Calculated properties

| crystal | space group | system | functional | r²SCAN-calculated harmonic lattice heat capacity Cv at 298 K [J/(mol K)] |
|---|---|---|---|---|
| triclinic Ca2TiSnSi2O10 | P-1, no. 2 | element: Ca | r2SCAN, harmonic, at constant volume | 278 |